Calculated properties

crystal  symmetry  method  result
Hf2IrRhCo2Ga2  P-4m2  r2SCAN meta-GGA  volume of the conventional unit cell 117.4 Å³; number of atoms in the cell 8; volume per atom 14.67 Å³
EuSiF6  R-3m  r2SCAN meta-GGA  volume of the conventional unit cell (hexagonal axes) 281.3 Å³; number of atoms in the cell 24
Rb3CrF6  I4/mmm  LDA+U  volume of the conventional unit cell (20 atoms) 352.1 Å³
Sr4AsBr5  C2/m  r2SCAN meta-GGA  volume of the conventional unit cell (20 atoms) 732.4 Å³; volume per atom 36.62 Å³